{"compound": "Nb6CN2", "space_group": "#149", "method": "HSE12", "C33 [GPa]": 509.2, "C44 [GPa]": 156.9, "Poisson's ratio (Voigt–Reuss–Hill average)": 0.271, "longitudinal sound speed in the polycrystalline material [km s⁻¹]": 7.727, "S-wave velocity of the polycrystalline material [km s⁻¹]": 4.330, "θ_D from elastic constants [K]": 605.0}
{"compound": "Ta5Te4", "space_group": "#87", "method": "r2SCAN meta-GGA", "remark": "doubtful: it relaxed to a cell whose proportions differ from the given one's by over 8%", "C33 [GPa]": 113.9, "C44 [GPa]": 34.91, "ω_max(Γ) of the simulation cell [cm⁻¹]": 203.6, "Poisson's ratio (Voigt–Reuss–Hill average)": 0.293, "longitudinal sound speed in the polycrystalline material [km s⁻¹]": 2.968, "S-wave velocity of the polycrystalline material [km s⁻¹]": 1.604}
{"compound": "CdHfN2", "space_group": "#166", "method": "GAM", "C33 [GPa]": 251.9, "C44 [GPa]": 19.27, "Poisson's ratio (Voigt–Reuss–Hill average)": 0.340}
{"compound": "LaZrBi", "space_group": "#129", "method": "HSE06 hybrid DFT", "C33 [GPa]": 131.7, "C44 [GPa]": 34.69, "Poisson's ratio (Voigt–Reuss–Hill average)": 0.290, "longitudinal sound speed in the polycrystalline material [km s⁻¹]": 3.803, "S-wave velocity of the polycrystalline material [km s⁻¹]": 2.070, "θ_D from elastic constants [K]": 223.2}
{"compound": "LuYAsSb", "space_group": "R3m", "system": "on the lattice of LaYAsSb", "method": "r2SCAN meta-GGA", "C33 [GPa]": 93.32, "C44 [GPa]": 38.83, "Poisson's ratio (Voigt–Reuss–Hill average)": 0.166, "longitudinal sound speed in the polycrystalline material [km s⁻¹]": 3.797, "S-wave velocity of the polycrystalline material [km s⁻¹]": 2.403, "θ_D from elastic constants [K]": 253.9}
{"compound": "Pt2AuAl", "space_group": "#123", "method": "HSE06 hybrid DFT", "C33 [GPa]": 302.9, "C44 [GPa]": 107.3, "Poisson's ratio (Voigt–Reuss–Hill average)": 0.321, "longitudinal sound speed in the polycrystalline material [km s⁻¹]": 4.434, "S-wave velocity of the polycrystalline material [km s⁻¹]": 2.277, "θ_D from elastic constants [K]": 306.4}
{"compound": "SnC5Si2", "space_group": "#82", "method": "DFT (PBEsol)", "C33 [GPa]": 398.7, "C44 [GPa]": 213.0, "ω_max(Γ) of the simulation cell [cm⁻¹]": 892.3, "Poisson's ratio (Voigt–Reuss–Hill average)": 0.194, "hardness (Vickers, empirical estimate) [GPa]": 26.00, "longitudinal sound speed in the polycrystalline material [km s⁻¹]": 9.743}
{"compound": "CaTa2Ru3", "space_group": "P4/mmm", "method": "r2SCAN meta-GGA", "C33 [GPa]": 216.3, "C44 [GPa]": 67.25, "Poisson's ratio (Voigt–Reuss–Hill average)": 0.261, "longitudinal sound speed in the polycrystalline material [km s⁻¹]": 4.785, "S-wave velocity of the polycrystalline material [km s⁻¹]": 2.722, "θ_D from elastic constants [K]": 349.3}
{"compound": "Y4AlS3", "space_group": "I4/mmm", "system": "on the lattice of Y4InS3", "method": "HSE06 hybrid DFT", "C33 [GPa]": 173.4, "C44 [GPa]": 36.05, "Poisson's ratio (Voigt–Reuss–Hill average)": 0.217, "longitudinal sound speed in the polycrystalline material [km s⁻¹]": 5.594, "S-wave velocity of the polycrystalline material [km s⁻¹]": 3.363, "θ_D from elastic constants [K]": 387.7}
{"compound": "CdHgZn2Te4", "space_group": "#156", "method": "DFT (PBEsol)", "C33 [GPa]": 86.98, "C44 [GPa]": 14.37, "Poisson's ratio (Voigt–Reuss–Hill average)": 0.329, "longitudinal sound speed in the polycrystalline material [km s⁻¹]": 3.254, "S-wave velocity of the polycrystalline material [km s⁻¹]": 1.644, "θ_D from elastic constants [K]": 174.6}
{"compound": "Mn2SiO4", "space_group": "Pnma", "method": "r2SCAN meta-GGA", "C33 [GPa]": 255, "C44 [GPa]": 49.8, "C66 [GPa]": 39.7}
{"compound": "MgIn2SnN4", "space_group": "#121", "system": "with the lattice vectors of MgIn2GeN4", "method": "DFT (PBEsol)", "C33 [GPa]": 194.4, "C44 [GPa]": 87.09, "Poisson's ratio (Voigt–Reuss–Hill average)": 0.381, "longitudinal sound speed in the polycrystalline material [km s⁻¹]": 6.160, "S-wave velocity of the polycrystalline material [km s⁻¹]": 2.704, "θ_D from elastic constants [K]": 381.1}